According to r2SCAN meta-GGA, ScMg<sub>2</sub> [C2/m] has an energy above the convex hull of 16 meV/atom, a cohesion energy of 2.50 eV/atom, a total DOS at the Fermi energy of 0.60 per eV per atom, a bare Sommerfeld coefficient of 4.23 mJ/(mol K²) and a mass per unit volume of 2.22 g/cm3.
According to r2SCAN meta-GGA, CaNbB<sub>4</sub> [P6/mmm] has an energy above the convex hull of 1 meV/atom, a cohesion energy of 6.14 eV/atom, a total DOS at the Fermi energy of 0.35 per eV per atom, a bare Sommerfeld coefficient of 4.86 mJ/(mol K²) and a mass per unit volume of 4.67 g/cm3.
At the r2SCAN meta-GGA level, CeEuCo<sub>2</sub>Ge<sub>2</sub>C [Cm] shows an energy above the convex hull of 12 meV/atom, a cohesion energy of 4.93 eV/atom, a total DOS at the Fermi energy of 0.54 per eV per atom, a bare Sommerfeld coefficient of 8.89 mJ/(mol K²) and a mass per unit volume of 7.73 g/cm3.
According to r2SCAN meta-GGA, BaAg<sub>2</sub>Zn [R3m] has an energy above the convex hull of 61 meV/atom, a cohesion energy of 2.51 eV/atom, a total DOS at the Fermi energy of 0.50 per eV per atom, a bare Sommerfeld coefficient of 4.68 mJ/(mol K²) and a mass per unit volume of 6.56 g/cm3.
At the r2SCAN meta-GGA level, Fe<sub>2</sub>WAl [P4/mmm] shows an energy above the convex hull of 136 meV/atom, a cohesion energy of 5.26 eV/atom, a total DOS at the Fermi energy of 0.36 per eV per atom, a bare Sommerfeld coefficient of 3.40 mJ/(mol K²), a mass per unit volume of 10.08 g/cm3 and a SOC-corrected formation energy of -0.025 eV/atom.
At the r2SCAN meta-GGA level, ScNi<sub>2</sub>Al<sub>2</sub> [P4/nmm] shows an energy above the convex hull of 138 meV/atom, a cohesion energy of 4.62 eV/atom, a total DOS at the Fermi energy of 0.54 per eV per atom, a bare Sommerfeld coefficient of 6.40 mJ/(mol K²) and a mass per unit volume of 4.79 g/cm3.
According to r2SCAN meta-GGA, Sc<sub>2</sub>Mg<sub>5</sub>Zr [Amm2] has an energy above the convex hull of 47 meV/atom, a cohesion energy of 2.79 eV/atom, a total DOS at the Fermi energy of 0.57 per eV per atom, a bare Sommerfeld coefficient of 10.64 mJ/(mol K²) and a mass per unit volume of 2.78 g/cm3.
According to r2SCAN meta-GGA, Al<sub>2</sub>CrS<sub>4</sub> [Imma] has an energy above the convex hull of 33 meV/atom, a cohesion energy of 4.33 eV/atom, a total DOS at the Fermi energy of 0.07 per eV per atom, a bare Sommerfeld coefficient of 1.12 mJ/(mol K²) and a mass per unit volume of 3.05 g/cm3. Measurements on Al2CrS4 (spinel, Fd-3m) find a density of 3.18 g/cm³ (X-ray density).
According to r2SCAN meta-GGA, La<sub>2</sub>FeB<sub>10</sub> [Pbam] has an energy above the convex hull of 0.0 meV/atom, a cohesion energy of 6.31 eV/atom, a total DOS at the Fermi energy of 0.17 per eV per atom, a bare Sommerfeld coefficient of 5.2 mJ/(mol K²) and a mass per unit volume of 5.37 g/cm3.
At the r2SCAN meta-GGA level, Zr2Ni2Sn [P42/mnm] shows an energy above the convex hull of 37 meV/atom, a cohesion energy of 5.39 eV/atom, a total DOS at the Fermi energy of 0.54 per eV per atom, a bare Sommerfeld coefficient of 6.40 mJ/(mol K²), a mass per unit volume of 8.16 g/cm3 and a SOC-corrected formation energy of -0.598 eV/atom.
According to r2SCAN meta-GGA, NiPd<sub>6</sub>Ag<sub>2</sub> [Fmmm] has an energy above the convex hull of 50 meV/atom, a cohesion energy of 3.88 eV/atom, a total DOS at the Fermi energy of 0.60 per eV per atom, a bare Sommerfeld coefficient of 12.78 mJ/(mol K²) and a mass per unit volume of 11.19 g/cm3.
According to r2SCAN meta-GGA, Nb2NiAl3 [P63/mmc] has an energy above the convex hull of 0.0 meV/atom, a cohesion energy of 5.29 eV/atom, a total DOS at the Fermi energy of 0.27 per eV per atom, a bare Sommerfeld coefficient of 3.84 mJ/(mol K²) and a mass per unit volume of 6.09 g/cm3.